First-principles data

| formula | symmetry | theory | result |
|---|---|---|---|
| Ce2CoGe | Pmmn, orthorhombic | DFT-r2SCAN | cell volume V 180.2 Å³; number of atoms in the cell 8 |
| CrO3 | Ama2, orthorhombic | DFT-r2SCAN | cell volume V 235.5 Å³; number of atoms in the cell 16 |
| Pb2HfNbO6 | P4/mmm, tetragonal | CHGNet 0.3.0 (machine-learned potential) | cell volume V (Z = 1) 141.2 Å³ |
| Be4S3O | P-43m, cubic | r2SCAN+D4 | cell volume V 97.02 Å³; number of formula units Z 1; volume per atom 12.13 Å³ |
| Ge3Sn | P-4m2, tetragonal | GFN1-xTB (tight binding) | cell volume V 209.7 Å³; number of atoms in the cell 8 |
| Pb3HfSn2O9 | P4/mmm | SevenNet-l3i5 (machine-learned potential) | cell volume V (Z = 1) 212.1 Å³ |
| BiScSTe2 | R3m, rhombohedral | r2SCAN+D3(BJ) | cell volume V (hexagonal axes, 30 atoms) 873.9 Å³ |
| BaMn2Sb2 | I4/mmm, tetragonal | DFT (LDA) | cell volume V (10 atoms) 239.1 Å³ |
| B2 TiOs | Pm-3m | PET-OMat-S (machine-learned potential) | cell volume V 29.67 Å³; number of formula units Z 1 |
| BaMnZnP2 | I-4m2, tetragonal | DFT-r2SCAN | cell volume V 213.3 Å³; number of atoms in the cell 10 |
| 4H-Cu | P63/mmc | DFT-PBEsol | cell volume V (4 atoms) 45.10 Å³; volume per atom 11.27 Å³ |
| RbCsZn2P2 | P-3m1 | SevenNet-0 (machine-learned potential) | cell volume V 165.4 Å³; number of formula units Z 1 |
| TiMo7 | Im-3m, cubic | EAM (force field) | cell volume V 252.8 Å³; number of atoms in the cell 16 |
| NaAgSc2Te4 | P4/mmm, tetragonal | DFT-PBE | cell volume V 215.0 Å³; number of atoms in the cell 8 |
| Mn2AlPb | I4mm | OFR2 | cell volume V 125.7 Å³; number of formula units Z 2 |
| K2ScSbTe3S | Pm | SevenNet-0+D3(BJ) (machine-learned potential) | cell volume V (8 atoms) 247.7 Å³ |
| Cs2Be2PAs | P-6m2, hexagonal | DFT-r2SCAN | cell volume V 152.8 Å³; number of formula units Z 1 |
| CuInSe2 | P3m1, trigonal | r2SCAN+rVV10 | cell volume V (4 atoms) 87.92 Å³ |
| In3AlP4 | R-3m | DFT-r2SCAN | cell volume V (hexagonal axes) 469.4 Å³; number of formula units Z 3 |
| SrNiSi | P4/nmm, tetragonal | DFT-r2SCAN | cell volume V 141.0 Å³; number of formula units Z 2 |
| Ca3SeO6 | R-3, rhombohedral | DFT-PBEsol | cell volume V (hexagonal axes) 364.9 Å³; number of atoms in the cell 30 |
| BaSrCd2 | Fm-3m, cubic | DFT-PBE | cell volume V 580.5 Å³; number of formula units Z 4 |
| In2O2(TeO3) | P21/c | DFT-r2SCAN | cell volume V 470.1 Å³; number of atoms in the cell 32 |
| WRuN | I-4m2, tetragonal | DFT-r2SCAN | cell volume V 141.1 Å³; number of formula units Z 4 |
| CsLiHgF6 | P312, trigonal | MS0 | cell volume V (Z = 1) 168.6 Å³ |
| Li5Cr3O8 | P1, triclinic | r2SCAN+U | cell volume V 134.2 Å³; number of atoms in the cell 16; volume per atom 8.390 Å³ |
| AlB3N4 | Pmm2, orthorhombic | PET-OMAD-S+D3(BJ) (machine-learned potential) | cell volume V (Z = 1) 82.08 Å³ |
| YTaC2 | R-3m, rhombohedral | DFT (LDA) | cell volume V (hexagonal axes) 151.1 Å³; number of atoms in the cell 12 |
| LiNbIrGa | F-43m, cubic | DFT-r2SCAN | cell volume V 229.9 Å³; number of formula units Z 4 |
| Hf2GaC | R3m, rhombohedral | DFT-PBEsol | cell volume V (hexagonal axes, 12 atoms) 191.4 Å³ |
| Nb3Ru5B2 | P4/mbm, tetragonal | DFT-PBE | cell volume V 268.8 Å³; number of atoms in the cell 20 |
| CuAl3 | P4/mmm, tetragonal | DFT-PBE | cell volume V (4 atoms) 60.32 Å³; volume per atom 15.08 Å³ |